Simulation summary

Crystal & Symmetry & Theory & Remark & Result \\
\hline
Cr2AsO6 & P312 & r2SCAN & the magnetic order is undecided & total magnetic moment 5.00 μB/formula unit \\
Ga2AlAs3 & I-4m2 & r²SCAN+rVV10 & - & total magnetic moment 0.00 μB per formula unit \\
Co3O4 & Fd-3m & revTPSS & in its own antiferromagnetic order & magnetic moment 0.00 μB per formula unit \\
CsSiBO4 & Pna21 & r²SCAN0 & - & magnetic moment 0.00 μB/formula unit \\
RhNi2Sn & P4/mmm & HSE06 & another spin order may be lower & M_tot 1.14 μB per formula unit \\
Fe3PdN & Pm-3m & PBE & - & M_tot per f.u. 8.24 μB \\
CoRh & Pnma & r²SCAN+rVV10 & another spin order may be lower & magnetic moment per formula unit 2.94 μB \\
Mn2ZnC & P63/mmc & r2SCAN & the magnetic order is undecided & net magnetic moment 0.00 μB/formula unit \\
Fe2Ge & P63/mmc & PBEsol & another spin order may be lower & net moment per formula unit 3.43 μB \\
TiGeO4 & P21/c & r2SCAN & - & total spin moment 0.00 μB/formula unit \\
chalcopyrite MgSiAs2 & - & r²SCAN+rVV10 & - & M_tot 0.00 μB per formula unit \\
Na2Li7As3 & I4/mmm & r2SCAN & - & net magnetic moment 0.00 μB per formula unit \\